PBE gives O7Ta2Ti (#15) an enthalpy of formation of -2.87 eV/atom.
PBE gives Ca4TiN4 (P-1) (no spin) a ρ of 3.01 g/cm^3 and a cohesive energy of 4.86 eV/atom.